We ran PBEsol on LuAg3Br6 (space group R3) and found that its unit cell volume (hexagonal axes) is 805.7 Å³ and its number of atoms in the cell is 30. We ran r2SCAN on Ag3Cl2F2 (space group P-1) and found that its unit cell volume (7 atoms) is 131.0 Å³ and its volume per atom is 18.71 Å³. We ran vdW-DF3-opt2 on CdSrRb2As2 (space group P-4m2) and found that its unit cell volume is 196.6 Å³ and its number of formula units Z is 1. We ran vdW-DF3-opt2 on niobium monoxide (space group P4/nmm) and found that its unit cell volume is 46.24 Å³ and its number of formula units Z is 2. We ran PET-OMat-S (machine-learned potential) on FeSi-type manganese monosilicide and found that its unit cell volume (Z = 4) is 92.46 Å³ and its volume per atom is 11.56 Å³. We ran r2SCAN on Pt3Ni4V2Ti (space group C2/m) and found that its unit cell volume is 258.4 Å³ and its number of formula units Z is 2. We ran PBEsol on Al3AgCuCo (space group I4/mmm) and found that its unit cell volume (Z = 4) is 319.1 Å³. We ran r2SCAN+U on Fe4Sr5O10 (space group I4/mmm) and found that its unit cell volume (Z = 2) is 527.4 Å³ and its volume per atom is 13.88 Å³. When PtCo2TiSi4 (space group Pm) is calculated with SevenNet-0 (machine-learned potential), the unit cell volume (Z = 1) is 109.2 Å³. We ran r2SCAN-L on Ni3Hf5 (space group P4/mmm) and found that its unit cell volume (8 atoms) is 139.5 Å³. We ran vdW-DF-cx on NaNCO (space group R3m) and found that its unit cell volume (hexagonal axes) is 173.8 Å³ and its number of formula units Z is 3. We ran rigid-ion Morse (force field) on magnesium metasilicate post-perovskite and found that its unit cell volume is 174.0 Å³, its number of atoms in the cell is 20 and its volume per atom is 8.698 Å³. When CdSnSeTe (space group Pmc2_1) is calculated with rVV10, the unit cell volume is 238.2 Å³ and the number of atoms in the cell is 8. We ran r2SCAN+rVV10 on Ni5Na3O10Br2 (space group Cm) and found that its unit cell volume is 553.2 Å³ and its number of atoms in the cell is 40. When HfIn2Cl2Br4 (space group C2/m) is calculated with MACE-MPA-0 (machine-learned potential), the unit cell volume is 627.6 Å³ and the number of atoms in the cell is 18. We ran MACE-MPA-0 (machine-learned potential) on Al5In2As4Sb3 (space group R3m) and found that its unit cell volume (hexagonal axes) is 1156 Å³, its number of formula units Z is 3 and its volume per atom is 27.51 Å³. We ran PBEsol on NaBaMgGaSe4 (space group I-4) and found that its unit cell volume (16 atoms) is 425.9 Å³ and its volume per atom is 26.62 Å³. We ran SevenNet-l3i5+D3(BJ) (machine-learned potential) on InGeS3 (space group P-31m) and found that its unit cell volume (Z = 2) is 222.9 Å³ and its volume per atom is 22.29 Å³. When In3Sc3YN7 (space group I4mm) is calculated with MACE-MPA-0 (machine-learned potential), the unit cell volume is 355.6 Å³ and the number of atoms in the cell is 28. We ran r2SCAN on BeB2C2 (space group Pbcm) and found that its unit cell volume (Z = 4) is 156.4 Å³ and its volume per atom is 7.820 Å³. When chalcopyrite copper indium telluride is calculated with r2SCAN, the unit cell volume (16 atoms) is 485.0 Å³. When Ag4TiS5 (space group I4) is calculated with r2SCAN, the unit cell volume (Z = 2) is 397.6 Å³ and the volume per atom is 19.88 Å³. When ZnCsSb (space group P-6m2) is calculated with PET-MAD-S 1.6 (machine-learned potential), the unit cell volume is 108.9 Å³ and the number of formula units Z is 1. When Pb3Pt2RhEuLa2 (space group Amm2) is calculated with r2SCAN, the unit cell volume (18 atoms) is 440.1 Å³. We ran PBEsol on Au2In2Bi (space group Cmc21) and found that its unit cell volume is 461.0 Å³ and its number of atoms in the cell is 20. We ran r2SCAN on Au4Pd3Ti2 (space group C2/m) and found that its unit cell volume is 287.2 Å³, its number of atoms in the cell is 18 and its volume per atom is 15.96 Å³. When TaAu2CuS4 (space group P-42m) is calculated with r2SCAN, the unit cell volume (Z = 1) is 193.2 Å³. We ran MACE-MPA-0 (machine-learned potential) on HfCrSi (space group Pnma) (remark: doubtful: it relaxed to a cell whose proportions differ from the given one's by over 8%) and found that its unit cell volume (Z = 4) is 183.8 Å³. We ran PBEsol on Mg4SrBa3 (space group Im-3m) and found that its unit cell volume is 611.2 Å³, its number of formula units Z is 2 and its volume per atom is 38.20 Å³. We ran r2SCAN on TiMnAs (space group P-62m) and found that its unit cell volume (Z = 3) is 132.1 Å³ and its volume per atom is 14.68 Å³. We ran r2SCAN on ZnCaSi (space group C2/m) and found that its unit cell volume is 235.4 Å³ and its number of atoms in the cell is 12. We ran SevenNet-l3i5 (machine-learned potential) on MoBaAs2O8 (space group C2/m) and found that its unit cell volume is 386.9 Å³, its number of atoms in the cell is 24 and its volume per atom is 16.12 Å³.